Computed values

crystal & symmetry & theory & density [g/cm³] & energy above competing phases [meV/atom] & cohesive energy [eV/atom] & states at Fermi level [per eV per atom] \\
\hline
CaHfRu6B4 & Pmmm & DFT-r2SCAN & 9.37 & 65 & 6.33 & 0.58 \\